Computed values

rhombohedral IrNi2Sr [R-3m] was studied in r2SCAN meta-GGA, where its plasma frequency ωp equals 3.22 eV, its Fermi velocity vF (rms) equals 2.24 ×10⁵ m/s, its resistivity–mean free path product (ρλ) equals 18.0 ×10⁻¹⁶ Ω m², its min. plasma freq. equals 1.66 eV, its maximum Drude plasma frequency equals 3.76 eV and its electrical resistivity times electron mean free path (ρ·λ) for transport along the best axis equals 12.8 ×10⁻¹⁶ Ω m².
Within r2SCAN+rVV10 with HSE06 band edges, Si (100) covered by AgCl (100), fit 2 is found to have a valence band offset Ev(film) − Ev(substrate) of -1.16 eV and a conduction band offset Ec(film) − Ec(substrate) of 0.0796 eV.
monoclinic Sn6PdRh [C2/m] was studied in r2SCAN meta-GGA, where its DOS(EF) (with SOC) equals 0.28 per eV per atom.
Within a calculation of Ce³⁺'s light (r2SCAN+U ΔSCF and a learned potential's force constants), monoclinic GaSrLiN2 [C2/m] (site: Sr2) is found to have a linewidth of each of the two Ce(III) emission sub-bands at 300 K of 223 meV.
Within r2SCAN+rVV10 with HSE06 band edges, RbYS2 (10-14) covered by La2SiO5 (010) is found to have a valence band offset Ev(film) − Ev(substrate) of -1.89 eV and a conduction band offset Ec(film) − Ec(substrate) of 1.13 eV.
orthorhombic ordered In0.5Ga0.25Al0.25As [Pmm2] was studied in r2SCAN meta-GGA, where its lowest optical phonon frequency at Γ (imaginary shown as negative) equals 49.30 cm⁻¹, its average κL at 300 K equals 16.88 W/mK and its average lattice thermal conductivity of the isotopically pure crystal at 300 K equals 16.96 W/mK.
Within r2SCAN+U, MnAuPaO6 [P42nm] is found to have a me* (∥ ab) of 1.2 m0 and an electron effective mass me* along the c direction of 18 m0.
Within HSE06 hybrid DFT, monoclinic ordered CuAlTe0.5Se1.5 [C2] is found to have a calculated min. direct gap of 2.09 eV.
Within r2SCAN meta-GGA, Sr4Zr4O11 [P1] (at 300 K) is found to have a lattice contribution to the thermal conductivity along a within one grain of size 100 nm of 1.9 W/mK, a grain-interior phonon thermal conductivity parallel to b at 100 nm grain size of 1.8 W/mK and a lattice thermal conductivity κL of an individual 100 nm crystallite along the c axis of 1.9 W/mK.
Within r2SCAN+U shifted to the HSE06 gap, triclinic NiYF6 [P-1] is found to have a lowest photon energy with direct absorption coefficient α_dir ≥ 1 μm⁻¹ of 3.17 eV, a calculated absorption onset relative to the band gap of 0.17 eV, a lowest photon energy with direct absorption coefficient α_dir ≥ 10 μm⁻¹ of 4.45 eV, an absorption coefficient at 589 nm from direct transitions of 0.00 per μm and an ideal solar cell efficiency for a 0.5 μm thick absorber with direct absorption only of 2.0 %.
Within r2SCAN meta-GGA, monoclinic HfGdF7 [P21] is found to have a VB1–VB2 splitting in the spin channel of the VBM of 0.03 eV.
Within r2SCAN+SOC, electrons in Bi2Te3 [C2/m] (remark: The undoped crystal's own electrons and holes change the coefficient by 10 μV/K or more up to 10¹⁹ per cm³ at 300 K, up to 10¹⁹ at 600 K and up to 10²⁰ at 900 K, and the second set's often at heavier doping and lower temperature too. Those values hang on the gap, and on giving electrons and holes the same relaxation time. r2SCAN usually makes a gap too narrow. HSE06 gives these bands a gap of 0.13 eV) is found to have a thermopower at 600 K for a doping level of 1e+18 cm⁻³ of -39 μV/K, a thermopower at 600 K for a doping level of 1e+19 cm⁻³ of -67 μV/K, a thermopower at 600 K for a doping level of 1e+20 cm⁻³ of -104 μV/K and a thermopower at 600 K for a doping level of 1e+21 cm⁻³ of -35 μV/K.
Within r2SCAN meta-GGA, monoclinic RhRuY4 [C2/c] is found to have a 4d orbital population per Y atom (occupied states) of 1.9, a centroid of the occupied Y 4d PDOS (EF = 0) of -1.95 eV, a 4d orbital population per Ru atom (occupied states) of 7.5, a centroid of the occupied Ru 4d PDOS (EF = 0) of -2.14 eV, a 4d orbital population per Rh atom (occupied states) of 8.4 and a centroid of the occupied Rh 4d PDOS (EF = 0) of -2.59 eV.
P-type transport in hexagonal SrAs [P-62m] was studied in HSE06+SOC, where its thermopower at 300 K for a doping level of 1e+18 cm⁻³ equals 420 μV/K, its thermopower at 300 K for a doping level of 1e+19 cm⁻³ equals 228 μV/K, its thermopower at 300 K for a doping level of 1e+20 cm⁻³ equals 82 μV/K and its thermopower at 300 K for a doping level of 1e+21 cm⁻³ equals 31 μV/K.
Within r2SCAN+D3(BJ), trigonal ordered In0.875Ga0.125Se0.5S0.5 [P3m1] is found to have a volume per atom of 27.4 Å3/atom.
AlNb3(PO4)6 [R3] was studied in r2SCAN meta-GGA, where its formation energy relative to the convex hull equals 0.0 meV/atom, its cohesive energy per atom equals 5.94 eV/atom and its crystal density equals 3.09 g/cm^3.